r2SCAN run on TaIr3Al2 [P4/mmm] finished: volume of the unit cell = 85.14 Å³, number of atoms in the cell = 6
r2SCAN run on SrMo2O4 [P21/m] finished: unit cell volume = 400.7 Å³, number of formula units Z = 4, volume per atom = 14.31 Å³
r²SCAN+rVV10 run on rhombohedral La2CuCrO6 [R-3, #148] finished: unit cell volume (hexagonal axes) = 348.0 Å³, number of formula units Z = 3
r2SCAN run on tetragonal FePd2Ga [P4/mmm, #123] finished: unit cell volume = 56.67 Å³, number of formula units Z = 1
r2SCAN run on monoclinic La8Mg3Co2 [C2/m, #12] finished: conventional cell volume = 770.4 Å³, number of formula units Z = 2, volume per atom = 29.63 Å³
PBEsol run on rhombohedral CsKH6PbO6 [R3, #146] finished: unit-cell volume (hexagonal axes) = 528.4 Å³, number of formula units Z = 3, volume per atom = 11.74 Å³
r²SCAN+rVV10 run on cubic BaCuP [P213, #198] finished: unit cell volume (12 atoms) = 271.8 Å³
r2SCAN run on hexagonal TiCoSi [P-62m, #189] finished: conventional cell volume = 114.4 Å³, number of atoms in the cell = 9
r2SCAN run on rhombohedral La4Ir2Cl [R-3m, #166] finished: unit cell volume (hexagonal axes, Z = 3) = 662.8 Å³
SOGGA run on Sr2Se3 [I41md] finished: unit cell volume (Z = 4) = 535.0 Å³
r²SCAN+D3(BJ) run on triclinic Ag2BrICl2 [P1, #1] finished: conventional cell volume = 329.3 Å³, number of formula units Z = 2
PBEsol run on rhombohedral Hg5SSe2Te2 [R3m, #160] finished: unit cell volume (hexagonal axes) = 908.9 Å³, number of formula units Z = 3
r2SCAN run on monoclinic Rb2HgBr3Cl [Cm, #8] finished: unit cell volume = 497.8 Å³, number of atoms in the cell = 14
PET-OMat-S (machine-learned potential) run on rhombohedral Mg2SeTe [R3m, #160] finished: cell volume V (hexagonal axes) = 367.2 Å³, number of formula units Z = 3
r2SCAN run on Cs3LiSn4 [P21] finished: volume of the unit cell (16 atoms) = 744.3 Å³
HSE06 run on monoclinic BaHfAs2O8 [C2/m, #12] finished: unit cell volume = 387.1 Å³, number of atoms in the cell = 24
r2SCAN run on CaMgRh2O5 [C2/m] finished: conventional cell volume = 415.8 Å³, number of atoms in the cell = 36
HSE06 run on tetragonal Ba5Yb8Zn4O21 [I4/m, #87] finished: cell volume V = 1050 Å³, number of formula units Z = 2
HSE06 run on monoclinic Sc5Pd [C2/m, #12] finished: unit cell volume = 273.6 Å³, number of formula units Z = 2
SevenNet-l3i5 (machine-learned potential) run on A-type Lu2O3 [P-3m1, #164] finished: unit cell volume = 63.58 Å³, number of atoms in the cell = 5, volume per atom = 12.72 Å³
MACE-MPA-0 (machine-learned potential) run on TaLi5Zn4 [P4/mmm] finished: volume of the unit cell (10 atoms) = 155.8 Å³, volume per atom = 15.58 Å³
PBEsol run on monoclinic Gd2Co2Si3Ge3 [C2, #5] finished: conventional cell volume (20 atoms) = 326.4 Å³, volume per atom = 16.32 Å³
r²SCAN+U run on tetragonal GaMoO4 [I41md, #109] finished: cell volume V (24 atoms) = 254.6 Å³
PET-OMat-S (machine-learned potential) run on V4SiTe8 [F-43m] finished: unit cell volume (Z = 4) = 1328 Å³, volume per atom = 25.54 Å³